{"formula": "Hf2SnO5", "sg": "Pnma", "xc": "r²SCAN+rVV10", "unit cell volume [Å³]": 472.0, "number of formula units Z": 4}
{"formula": "alpha-tin monoxide", "sg": "P4/nmm", "xc": "r²SCAN+rVV10", "cell volume V [Å³]": 68.01, "number of formula units Z": 2}
{"formula": "PbFCl-type barium fluorochloride", "xc": "r²SCAN0", "volume of the conventional unit cell [Å³]": 139.3, "number of formula units Z": 2}
{"formula": "magnesium tin nitride", "sg": "I-42d", "xc": "PBEsol", "unit cell volume (Z = 4) [Å³]": 228.3}